According to r²SCAN, triclinic Li₂UMo₂O₁₀ (P-1) has a C11 of 38.3 GPa, a C12 of 8.6 GPa, a C13 of 21.1 GPa, a C22 of 44.3 GPa, a C23 of 19.2 GPa and a C33 of 56.2 GPa.
At the r2SCAN+rVV10 level, monoclinic NiCoTe₄ (C2/m) shows a C11 of 63.6 GPa, a C12 of 28.8 GPa, a C13 of 42.6 GPa, a C22 of 131 GPa, a C23 of 59.6 GPa and a C33 of 82.9 GPa.